According to r2SCAN meta-GGA, Ge5Si3C2 (Cm) has a unit cell volume of 340.3 Å³, a number of formula units Z of 2 and a volume per atom of 17.02 Å³.
According to MACE-MPA-0 (machine-learned potential), PbSn2La (P4/mmm) has a unit cell volume (Z = 1) of 114.8 Å³.
At the SevenNet-0 (machine-learned potential) level, Pt3Al (Pmmn) shows a unit cell volume (8 atoms) of 122.1 Å³.
According to DFT-LDA, ordered GaP0.6As0.4 (Cm) has a unit cell volume of 416.7 Å³ and a number of atoms in the cell of 20.
At the WC level, ScInAl2O6 (R3) shows a unit cell volume (hexagonal axes, Z = 3) of 301.1 Å³.
According to DFT-LDA, CuGa3As2Te2 (P-4m2) has a unit cell volume (8 atoms) of 192.6 Å³.
According to DFT (PBE), ordered PbTe0.5Se0.5 (P4/mmm) has a unit cell volume of 131.6 Å³ and a number of atoms in the cell of 4.
According to PET-OMat-S (machine-learned potential), Fe7Co4Pd3 (P4/mmm) has a unit cell volume (14 atoms) of 175.1 Å³.
At the r2SCAN meta-GGA level, CrWV2Ta2 (P4mm) shows a unit cell volume of 89.76 Å³ and a number of atoms in the cell of 6.
According to DFT (PBE), Zn2CdMnO4 (Pm) has a unit cell volume (Z = 1) of 109.7 Å³.
At the LAK level, Be7MgSi8P16 (P-4) shows a unit cell volume of 558.1 Å³ and a number of atoms in the cell of 32.
According to DFT (PBE), Bi2PbS4 (Pnma) (remark: it relaxed far from the starting structure) has a unit cell volume of 752.1 Å³ and a number of formula units Z of 4.
According to HSE06 hybrid DFT, Cs2GeI3Cl3 (R3m) has a unit cell volume (hexagonal axes, Z = 3) of 1095 Å³.
At the r2SCAN+rVV10 level, Li2C8(CO3) (P-6) shows a unit cell volume (Z = 1) of 133.8 Å³.
According to MACE-MPA-0 (machine-learned potential), YVOSe2 (C2/m) has a unit cell volume (Z = 4) of 378.5 Å³.
At the r2SCAN+D3(BJ) level, PbSi5C6 (P-4m2) shows a unit cell volume (12 atoms) of 135.8 Å³.
According to DFT (PBE), AgCoSb4 (P21/c) has a unit cell volume of 277.9 Å³ and a number of atoms in the cell of 12.
According to r2SCAN meta-GGA, RhAgAsO6 (P-31c) has a unit cell volume of 201.2 Å³ and a number of formula units Z of 2.
At the DFT-LDA level, Tl2PtBr5Cl (I4mm) shows a unit cell volume (Z = 2) of 479.5 Å³ and a volume per atom of 26.64 Å³.
At the PET-OMat-S (machine-learned potential) level, In3P2As (P3m1) shows a unit cell volume (6 atoms) of 164.9 Å³.
At the r2SCAN meta-GGA level, GaAu (Pnma) shows a unit cell volume (Z = 4) of 141.9 Å³.
According to DFT (PBEsol), Pd4FeSi2 (R-3m) has a unit cell volume (hexagonal axes) of 293.6 Å³ and a number of atoms in the cell of 21.
According to PW91, Sn2SSe (R-3m) has a unit cell volume (hexagonal axes) of 323.1 Å³ and a number of formula units Z of 3.
At the HSE06+D3(BJ) level, Bi4Se2S (R-3m) shows a unit cell volume (hexagonal axes, Z = 3) of 588.2 Å³.
At the r2SCAN+rVV10 level, PbCsAs (R3m) shows a unit cell volume (hexagonal axes) of 332.6 Å³ and a number of formula units Z of 3.
According to r2SCAN meta-GGA, NiCoLa2Ge4 (Amm2) has a unit cell volume (16 atoms) of 309.9 Å³ and a volume per atom of 19.37 Å³.
According to r2SCAN meta-GGA, Y4BiTe3 (Pm-3m) has a unit cell volume (8 atoms) of 238.6 Å³ and a volume per atom of 29.83 Å³.
According to rev-vdW-DF2, VWSeTe3 (P3m1) has a unit cell volume of 144.1 Å³ and a number of formula units Z of 1.
According to PBE+U, MnCuK2F6 (P4/mbm) has a unit cell volume (Z = 2) of 297.2 Å³ and a volume per atom of 14.86 Å³.
At the DFT (PBE) level, BiSeI (Pnma) (remark: it relaxed far from the starting structure) shows a unit cell volume of 456.4 Å³, a number of atoms in the cell of 12 and a volume per atom of 38.03 Å³.
According to r2SCAN+SOC, AlNb5 (Cmmm) has a unit cell volume (Z = 2) of 211.8 Å³ and a volume per atom of 17.65 Å³.
According to r2SCAN meta-GGA, InWBa3P4 (P6322) has a unit cell volume of 519.3 Å³, a number of atoms in the cell of 18 and a volume per atom of 28.85 Å³.